Task: estimate the r2SCAN+D3(BJ) result for alpha-sodium aluminum dioxide (#166).
Answer: volume of the conventional unit cell (hexagonal axes) 110.7 Å³, number of formula units Z 3 and volume per atom 9.223 Å³

Task: estimate the r2SCAN+rVV10 result for InCr3S6 (C2/m).
Answer: unit-cell volume (Z = 2) 375.6 Å³ and volume per atom 18.78 Å³

Q: What does DFT (PBEsol) give for Ge₄Ta₃Zr₂ (#14)?
A: The conventional cell volume (Z = 2) is 307.4 Å³.

Q: What does r2SCAN+rVV10 give for CaISbSe₂ (#12)?
A: The cell volume (Z = 4) is 620.6 Å³ and the volume per atom is 31.03 Å³.

Q: What does WC give for Cd2Ta2O7 (Fd-3m)?
A: The unit cell volume (Z = 8) is 1119 Å³.

Q: What does r2SCAN+rVV10 give for Mg₅STe₄ (#160)?
A: The conventional cell volume (hexagonal axes) is 930.8 Å³ and the number of formula units Z is 3.

Q: What does PET-MAD-S 1.6 (machine-learned potential) give for CaAg2Al2 (P4/nmm)?
A: The cell volume (Z = 2) is 206.8 Å³.

Q: What does PET-MAD-S 1.6 (machine-learned potential) give for Pd4AuCu (P4/mmm)?
A: The unit cell volume is 89.04 Å³ and the number of atoms in the cell is 6.

Task: estimate the DFT-LDA result for RhTi₃Zn₂ (#99).
Answer: cell volume V (6 atoms) 86.74 Å³

Task: estimate the r2SCAN meta-GGA result for RhAsS (P213).
Answer: volume of the conventional unit cell (Z = 4) 195.8 Å³ and volume per atom 16.32 Å³

Task: estimate the r2SCAN meta-GGA result for BaNiO₂ (#63).
Answer: unit-cell volume 250.9 Å³, number of atoms in the cell 16 and volume per atom 15.68 Å³

Task: estimate the r2SCAN meta-GGA result for Ag₂Pd₅Sb (#139).
Answer: unit cell volume (Z = 2) 258.2 Å³

Task: estimate the DFT (PBEsol) result for In₂MnRuSn₂ (#90).
Answer: cell volume V (12 atoms) 232.9 Å³ and volume per atom 19.40 Å³

Q: What does OFR2 give for Nb₂W₃ (#166)?
A: The unit cell volume (hexagonal axes) is 245.3 Å³ and the number of atoms in the cell is 15.

Q: What does r2SCAN+D3(BJ)-ATM give for F₆PdRb₂ (#225)?
A: The volume of the unit cell (36 atoms) is 609.0 Å³.

Q: What does r2SCAN+D3(BJ) give for Nb₂Te₉ (#15)?
A: The unit cell volume (Z = 4) is 1433 Å³.